DFT results

Calculations on P3221 SiO2(10-10) on R-3c LaAlO3(11-20), fit 3 with r2SCAN+rVV10 yield a shortest nearest-neighbor distance across the interface of 1.59 Å.
With r2SCAN+rVV10, we obtain for F-43m CuBr(110) on Fdd2 Au2O3(110) a shortest nearest-neighbor distance across the interface of 1.78 Å.
Calculations on I4/mmm Mn3Ga(001) on I4/mmm BaO2(001) with r2SCAN+rVV10 yield a shortest nearest-neighbor distance across the interface of 2.08 Å and an interfacial dipole of -0.35 eV.
Calculations on I4/m Ti5Se4(100) on P-43m Cu3TaTe4(110) with r2SCAN+rVV10 yield a shortest nearest-neighbor distance across the interface of 2.52 Å and an interfacial dipole of -1.03 eV.
Calculations on Nb₂GaC(101̄0) on a SrBi₂O₄(100) substrate with r2SCAN+rVV10 yield a shortest nearest-neighbor distance across the interface of 1.86 Å and an interfacial dipole of 2.07 eV.
With r2SCAN+rVV10, we obtain for Bi₂OS₂(001) on a cubic C(100) substrate a shortest nearest-neighbor distance across the interface of 1.81 Å.
Calculations on trigonal SiO₂(011̄1) on an InP(110) substrate with r2SCAN+rVV10 yield a shortest nearest-neighbor distance across the interface of 1.68 Å.
With r2SCAN+rVV10, we obtain for Ni₂Si(101) on a GaP(110) substrate a shortest nearest-neighbor distance across the interface of 2.17 Å and an interfacial dipole of 0.26 eV.
Calculations on CuS(0001) on a RbNdO₂(0001) substrate with r2SCAN+rVV10 yield a shortest nearest-neighbor distance across the interface of 3.45 Å and an interfacial dipole of 3.29 eV.
Calculations on AlF₃(0001) on a WSe₂(0001) substrate, fit 2 with r2SCAN+rVV10 yield a shortest nearest-neighbor distance across the interface of 3.09 Å and an interfacial dipole of -0.0644 eV.
Calculations on FeSn₂(100) on a RbTbSe₂(101̄1) substrate with r2SCAN+rVV10 yield a shortest nearest-neighbor distance across the interface of 2.44 Å and an interfacial dipole of 1.40 eV.
With r2SCAN+rVV10, we obtain for NiAl(110) on a ZrMo₂O₈(001) substrate a shortest nearest-neighbor distance across the interface of 1.88 Å and an interfacial dipole of -0.151 eV.
Calculations on Mo₂N(001) on a MgTe₂(100) substrate with r2SCAN+rVV10 yield a shortest nearest-neighbor distance across the interface of 2.06 Å and an interfacial dipole of -0.45 eV.
With r2SCAN+rVV10, we obtain for I-42d AgAlSe2(101) on I-42d MgSiAs2(101), fit 2 a distance between the closest film and substrate atoms of 2.51 Å.
Calculations on Pd₂₀Te₇(011̄2) on a La₂TiO₅(100) substrate with r2SCAN+rVV10 yield a shortest nearest-neighbor distance across the interface of 2.15 Å and an interfacial dipole of 1.01 eV.
With r2SCAN+rVV10, we obtain for Pd(110) on a Ga₂AsP(100) [zincblende (110)] substrate a shortest nearest-neighbor distance across the interface of 2.45 Å and an interfacial dipole of 0.0836 eV.
Calculations on MoN(101̄0) on an AlGaAs₂(001) [zincblende (100)] substrate with r2SCAN+rVV10 yield a shortest nearest-neighbor distance across the interface of 1.90 Å.
With r2SCAN+rVV10, we obtain for Im-3m K(110) on Fm-3m CaF2(110), fit 3 a shortest nearest-neighbor distance across the interface of 2.63 Å and an interfacial dipole of 1.48 eV.
With r2SCAN+rVV10, we obtain for Pm-3m Cu3Au(111) on C2/m MnPS3(001) a shortest nearest-neighbor distance across the interface of 2.45 Å and an interfacial dipole of 0.29 eV.
With r2SCAN+rVV10, we obtain for LaPt₂(100) on a SnO(001) substrate a shortest nearest-neighbor distance across the interface of 2.69 Å and an interfacial dipole of -0.02 eV.
Calculations on InAs(100) on a cubic CdS(100) substrate, fit 2 with r2SCAN+rVV10 yield a distance between the closest film and substrate atoms of 2.57 Å.
With r2SCAN+rVV10, we obtain for RuAl(110) on an InAs(110) substrate a shortest nearest-neighbor distance across the interface of 2.39 Å and an interfacial dipole of 0.484 eV.
Calculations on Cd(101̄0) on a cubic CsPbBr₃(110) substrate with r2SCAN+rVV10 yield a shortest nearest-neighbor distance across the interface of 3.10 Å.
Calculations on NbIr(101) on a CaMgC₂O₆(101̄1) substrate with r2SCAN+rVV10 yield a shortest nearest-neighbor distance across the interface of 2.30 Å and an interfacial dipole of 1.57 eV.
With r2SCAN+rVV10, we obtain for Cmcm ZrSi2(010) on Pnnm OsAs2(010) a shortest nearest-neighbor distance across the interface of 2.61 Å and an interfacial dipole of -1.33 eV.
With r2SCAN+rVV10, we obtain for TiAl₃(101) on a K₂Te(111) substrate a shortest nearest-neighbor distance across the interface of 2.65 Å and an interfacial dipole of 2.19 eV.
Calculations on TiAl₃(101) on a CaMg₂N₂(0001) substrate with r2SCAN+rVV10 yield a shortest nearest-neighbor distance across the interface of 1.90 Å and an interfacial dipole of 2.06 eV.
With r2SCAN+rVV10, we obtain for Mo₂N(101) on a HfO₂(011) (Pbca) substrate a shortest nearest-neighbor distance across the interface of 2.08 Å and an interfacial dipole of 0.376 eV.
Calculations on Pm-3m BaMoO3(100) on Fm-3m RbF(100) with r2SCAN+rVV10 yield a shortest nearest-neighbor distance across the interface of 2.17 Å and an interfacial dipole of 2.40 eV.
Calculations on Pt(111) on a Sb₂TeSe₂(0001) substrate with r2SCAN+rVV10 yield a shortest nearest-neighbor distance across the interface of 2.58 Å.
Calculations on body-centered cubic W(110) on a ZnSiAs₂(110) substrate with r2SCAN+rVV10 yield a shortest nearest-neighbor distance across the interface of 2.39 Å and an interfacial dipole of 0.54 eV.
Calculations on Al(111) on a NiSi(111) substrate with r2SCAN+rVV10 yield a shortest nearest-neighbor distance across the interface of 2.26 Å.